First-principles data

When v(Mg)^{×} in Mg2Ni3Pt (space group R-3m) is calculated with r2SCAN, the vacancy-induced change in total magnetic moment is 1.13 Bohr magnetons.
We ran r2SCAN on v(Ga)^{×} in fluorite-type AuGa2 and found that its vacancy-induced change in total magnetic moment is 0.00 Bohr magnetons.
We ran r2SCAN on v(Ni)^{×} in Lu15Co19Ni14 (space group R3m) and found that its vacancy-induced change in total magnetic moment is -0.26 Bohr magnetons.
When v(Hg)^{×} in MgHgSe2 (space group Pmn2_1) is calculated with r2SCAN+rVV10, the vacancy-induced change in total magnetic moment is 0.00 Bohr magnetons.
When v(Pd)^{×} in Pd2In (space group Pnma) is calculated with r2SCAN, the vacancy-induced change in total magnetic moment is 0.00 Bohr magnetons.
When v(O)^{×} in Sr4Nb5O15 (space group C2/c) is calculated with r2SCAN, the vacancy-induced change in total magnetic moment is 0.00 Bohr magnetons.
When v(O)^{×} in NiTi2O5 (space group Cmcm) is calculated with r2SCAN, the vacancy-induced change in total magnetic moment is 1.98 Bohr magnetons.
When a neutral Bi vacancy in BiFeCl4 (space group P4/nnc) is calculated with r2SCAN, the vacancy-induced change in total magnetic moment is 0.00 Bohr magnetons.
When v(Fe)^{×} in Fe2IrGa (space group F-43m) is calculated with r2SCAN, the vacancy-induced change in total magnetic moment is -1.89 Bohr magnetons.
We ran r2SCAN on a neutral N vacancy in β-Si3N4 (space group P63/m) and found that its vacancy-induced change in total magnetic moment is 1 Bohr magnetons.
When v(O)^{×} in SrPr2O4 (space group Pnma) is calculated with r2SCAN (remark: 4f moments left out), the vacancy-induced change in total magnetic moment is 0.00 Bohr magnetons.
We ran r2SCAN on a neutral Y vacancy in Y2Rh3Sn5 (space group Cmc21) and found that its vacancy-induced change in total magnetic moment is 0.00 Bohr magnetons.
We ran r2SCAN on v(O)^{×} in Pb2HfO6 (space group Pbcn) and found that its vacancy-induced change in total magnetic moment is 0.00 Bohr magnetons.
We ran r2SCAN on a neutral C vacancy in Ta3NbC4 (space group Pm-3m) and found that its vacancy-induced change in total magnetic moment is 0.00 Bohr magnetons.
We ran r2SCAN on v(Al)^{×} in Y4RhAl (space group F-43m) and found that its vacancy-induced change in total magnetic moment is 0.04 Bohr magnetons.